Crystal, Symmetry, Functional, Result
LaAu₄InAl₂, #166, r2SCAN meta-GGA, energy above hull 94 meV/atom; cohesive energy 3.96 eV/atom; states at Fermi level 0.31 per eV per atom; unenhanced Sommerfeld coefficient 5.84 mJ/(mol K²); density 10.93 g/cm³; formation energy with spin-orbit coupling -0.579 eV/atom
La2(CN2)NCl, Cmmm, r2SCAN meta-GGA, vibrational entropy (50 K) 16.1 J/(mol K); vibrational entropy (100 K) 53.2 J/(mol K); vibrational entropy (200 K) 120.4 J/(mol K); vibrational entropy (298 K) 170.8 J/(mol K); vibrational entropy (600 K) 273.0 J/(mol K); vibrational entropy (1000 K) 355.6 J/(mol K)
SbTe₂, #64, r2SCAN+rVV10, energy above hull 68 meV/atom; cohesive energy 2.64 eV/atom; states at Fermi level 0.49 per eV per atom; unenhanced Sommerfeld coefficient 3.48 mJ/(mol K²); density 6.63 g/cm³; formation energy with spin-orbit coupling -0.037 eV/atom
NbVNi₄, #59, PBEsol+DMFT, electronic heat capacity coefficient γ 15.960 mJ/(mol K²)
SrLa2Bi2, P4/mbm, r2SCAN+rVV10, energy above hull 47 meV/atom; cohesive energy 4.16 eV/atom; states at Fermi level 0.29 per eV per atom; unenhanced Sommerfeld coefficient 3.35 mJ/(mol K²); density 7.37 g/cm³; formation energy with spin-orbit coupling -1.042 eV/atom
IrNi₄Ag₃, #156, PBEsol+DMFT, electronic heat capacity coefficient γ 77.576 mJ/(mol K²)
monoclinic wolframite ScNbO₄, -, PET-OMAD-S (machine-learned potential), lowest optical phonon at the zone centre (negative if imaginary) 133.4 cm⁻¹; mean linear thermal expansion coefficient at 300 K 4.135 10⁻⁶/K; mean Grüneisen parameter at 300 K 0.739; heat capacity at constant pressure at 300 K 114.12 J/(mol K); entropy at 298.15 K 105.84 J/(mol K)
Yb2GeSe4, P21/m, r2SCAN+rVV10, energy above hull 135 meV/atom; cohesive energy 4.10 eV/atom; states at Fermi level 0.76 per eV per atom; unenhanced Sommerfeld coefficient 12.53 mJ/(mol K²); density 7.03 g/cm³; formation energy with spin-orbit coupling -1.326 eV/atom